{"formula": "CaNi2Si4", "sg": "I4/mmm", "xc": "r2SCAN", "crystallographic density D_x [g cm⁻³]": 3.57, "cohesive energy [eV per atom]": 4.55, "Fermi-level density of states [per eV per atom]": 0.46}
{"formula": "LiV2O5", "sg": "C2", "xc": "r2SCAN+U", "crystallographic density D_x [g cm⁻³]": 3.23, "decomposition energy (negative if stable) [meV atom⁻¹]": 44}
{"formula": "Rb3VO8", "sg": "I-42m", "xc": "PBEsol", "crystallographic density D_x [g cm⁻³]": 3.832, "mean nearest-neighbor separation [angstrom]": 1.827, "lattice parameter a [angstrom]": 6.955, "length of lattice vector c [angstrom]": 7.798, "average V-site bond length (8 nearest neighbors) [angstrom]": 1.921}
{"formula": "antifluorite magnesium stannide", "case": "+2% biaxial strain parallel to (001)", "xc": "PBEsol", "crystallographic density D_x [g cm⁻³]": 3.533, "mean nearest-neighbor separation [angstrom]": 2.946, "minimum first-shell coordination distance d_min of Mg [angstrom]": 2.946, "longest Mg–neighbour distance in the first coordination sphere [angstrom]": 2.946, "ε_⊥ (normal to the (001) plane) [%]": -1.513, "expt.": "unstrained Mg2Sn (Fm-3m): density = 3.53 g/cm³ (298 K)"}
{"formula": "RbPt3Bi2", "sg": "I4/mmm", "xc": "r2SCAN+rVV10", "crystallographic density D_x [g cm⁻³]": 11.02, "decomposition energy (negative if stable) [meV atom⁻¹]": 303, "cohesive energy [eV per atom]": 4.03, "Fermi-level density of states [per eV per atom]": 0.63}
{"formula": "MgBeTe2", "sg": "I-42d", "xc": "r2SCAN+rVV10", "crystallographic density D_x [g cm⁻³]": 4.37, "decomposition energy (negative if stable) [meV atom⁻¹]": 38, "cohesive energy [eV per atom]": 3.38}
{"formula": "Mg5Nb2Se4Cl8", "sg": "P-3m1", "xc": "r2SCAN+rVV10", "crystallographic density D_x [g cm⁻³]": 3.72, "decomposition energy (negative if stable) [meV atom⁻¹]": 57, "cohesive energy [eV per atom]": 4.09}
{"formula": "FeRh3", "sg": "I4/mmm", "xc": "r2SCAN", "crystallographic density D_x [g cm⁻³]": 11.21, "decomposition energy (negative if stable) [meV atom⁻¹]": 22, "Fermi-level density of states [per eV per atom]": 0.85}
{"formula": "Lu2Ti2BS3", "sg": "P-3m1", "xc": "PBE", "crystallographic density D_x [g cm⁻³]": 6.96, "decomposition energy (negative if stable) [meV atom⁻¹]": 130, "cohesive energy [eV per atom]": 5.67, "Fermi-level density of states [per eV per atom]": 0.42}
{"formula": "CdCoO2", "sg": "P4/mmm", "xc": "rev-vdW-DF2", "crystallographic density D_x [g cm⁻³]": 7.406, "mean nearest-neighbor separation [angstrom]": 2.039, "lattice parameter a [angstrom]": 3.789, "length of lattice vector c [angstrom]": 3.176, "average Co-site bond length (4 nearest neighbors) [angstrom]": 1.894}
{"formula": "RuIrP", "sg": "F-43m", "xc": "r2SCAN", "crystallographic density D_x [g cm⁻³]": 12.75, "cohesive energy [eV per atom]": 6.04, "Fermi-level density of states [per eV per atom]": 0.81}
{"formula": "ZnCl2", "sg": "Pnma", "xc": "r2SCAN", "crystallographic density D_x [g cm⁻³]": 3.57, "decomposition energy (negative if stable) [meV atom⁻¹]": 58, "cohesive energy [eV per atom]": 2.68, "expt.": "ZnCl2 (phase not stated): density = 2.91 g/cm³ (specific gravity), cohesive energy = 789.14 kJ/mol (enthalpy of atomisation at 298.15 K)"}